r²SCAN+D3(BJ) run on Ta₂CdCl₆ [C2/m] finished: lowest optical phonon at the zone centre (negative if imaginary) = 13.52 cm⁻¹
r²SCAN run on Ti₁₂Zn₃Sn [Pmmm] finished: formation energy = -0.17 eV per atom
r²SCAN+rVV10 run on SrScInCl₆ [P3̄1c] finished: field gradient Vzz (Cl) = 5.00 ×10²¹ V/m², field gradient's asymmetry (Cl) = 0.76, quadrupole coupling size (Cl) = 9.88 MHz, highest NQR line (Cl) = 5.39 MHz
r²SCAN+U run on Rb₂CuClF₃ [Aea2] finished: field gradient Vzz (Cu) = -16.6 ×10²¹ V/m², field gradient's asymmetry (Cu) = 0.28, quadrupole coupling size (Cu) = 88.1 MHz, highest NQR line (Cu) = 44.6 MHz, field gradient Vzz (Cl) = 9.68 ×10²¹ V/m², field gradient's asymmetry (Cl) = 0.15
r²SCAN run on RbNaOsO₄ [I4̄] finished: mean electron effective mass = 4.00 electron masses
PBEsol run on ZnCl₂, two-dimensional structure, both in-plane lattice constants changed by +0.75% finished: energy relative to the unstrained cell = 0.099 meV/atom, mean in-plane stress, positive in tension = 0.457 N/m
r²SCAN run on LiAg₂VO₄ [P2/c] finished: density = 5.17 g/cm³, energy above competing phases = 36 meV/atom, cohesive energy = 4.58 eV/atom
r²SCAN+rVV10 run on PdAsSe₃ [P2₁/m] finished: plasma frequency = 3.07 eV, rms Fermi velocity = 3.22 ×10⁵ m/s, resistivity times mean free path = 18.0 ×10⁻¹⁶ Ω m², lowest plasma frequency = 2.54 eV, highest plasma frequency = 3.39 eV, resistivity times mean free path along best axis = 14.7 ×10⁻¹⁶ Ω m²
r²SCAN run on Au₂Ta₁₂N₁₁ [P6₃/mmc] finished: net magnetic moment = 0.00 μB per atom
r²SCAN run on WC-type ZrTe finished: formation energy = -1.05 eV per atom
r²SCAN+U run on Sr₂Fe(CO₃)F₅ [P2₁/c] finished: net magnetic moment = 0.00 μB per atom
r²SCAN with HSE06 band edges run on stetindite (CeSiO₄), phosphorus-for-silicon substitution, under the most favorable growth conditions for the defect (remark: further charges may be stable; Its formation energy is below zero at every Fermi level, so either the crystal takes up this defect in bulk, or a competing phase that would limit it isn't listed) finished: formation energy with Fermi level in mid gap = -1.18 eV
r²SCAN run on KZnSb [P6̄m2] finished: refractive indices for light polarised (across c) = 3.424, refractive indices for light polarised (along c) = 2.049
r²SCAN run on Zr₈Sn₂C₃N₃ [P3̄m1] finished: field gradient Vzz (Sn) = -29.5 ×10²¹ V/m², field gradient's asymmetry (Sn) = 0.00
r²SCAN+D3(BJ) run on LiAlTe₂ [P3̄m1] finished: hole mass (harmonic mean over directions) = 0.353 m_e
r²SCAN run on BaMgGaSn2 [I-4m2] finished: plasma frequency = 3.95 eV, rms Fermi velocity = 6.00 ×10⁵ m/s, resistivity times mean free path = 20.1 ×10⁻¹⁶ Ω m², lowest plasma frequency = 3.25 eV, highest plasma frequency = 5.08 eV, resistivity times mean free path along best axis = 12.3 ×10⁻¹⁶ Ω m²
r²SCAN run on YHfRh2 [P4/mmm] finished: width of hyperbolic range = 0.00 eV, mean interband ε2 from 800 to 2500 nm = 24
r²SCAN run on SrRh3Si2 [P6/mmm] finished: absorption of a small sphere in water (400 to 700 nm) = 23 μm²/μm³, absorption of a small sphere in water (700 to 1350 nm) = 4.1 μm²/μm³
PBEsol run on Zr2FeIr [P4/mmm], spins 120° spiral finished: density of states within about 0.4 eV of the Fermi level = 0.750 states/eV per atom, largest spin moment on one atom = 1.126 μB
PBEsol run on Hf₇W₆O₃₀ [P3] (remark: without LO-TO splitting) finished: highest zone-center phonon frequency = 979 cm⁻¹
r²SCAN run on CaInF₃ [R3m] finished: static dielectric constant = 10.7
r²SCAN run on NdGaO3 [Pnma], at 300 K finished: lattice thermal conductivity within one 100 nm grain (a) = 3.7 W/(m K), lattice thermal conductivity within one 100 nm grain (b) = 4.4 W/(m K), lattice thermal conductivity within one 100 nm grain (c) = 4.3 W/(m K)
v2-sregTM run on Ca₂LaInSi [I4mm], -0.5% (001) biaxial strain finished: computed band gap = 0.00 eV
r²SCAN with HSE06 band edges run on CdCN₂ [R3̄m], sulfur-for-nitrogen substitution, host decomposition products as atomic reservoirs finished: formation energy with Fermi level at valence band top (charge +1) = 1.54 eV, formation energy with Fermi level at valence band top (charge 0) = 3.90 eV, formation energy with Fermi level at valence band top (charge -1) = 5.89 eV